According to r2SCAN+rVV10, AuRbPo (P63/mmc) has a ΔEf of -0.6 eV atom⁻¹.
According to r2SCAN meta-GGA, GaIrRuHf (F-43m) has a cell volume per atom of 15 Å^3/atom.
According to r2SCAN+rVV10, GaCu3Te4 (R3m) has an average QTAIM charge of Cu of 0.20 e, an average QTAIM charge of Ga of 0.62 e and an average QTAIM charge of Te of -0.31 e.
At the r2SCAN meta-GGA level, InRu5Y2B2 (P4/mbm) shows a bare plasma frequency ωpl of 3.51 eV, a root mean square (RMS) electron velocity on the Fermi surface of 2.89 ×10⁵ m/s, a ρλ of 13.6 ×10⁻¹⁶ Ω m², a smallest intraband plasma frequency of 2.52 eV, an ωp,max of 4.92 eV and a figure of merit ρλ along the optimal transport axis of 7.88 ×10⁻¹⁶ Ω m².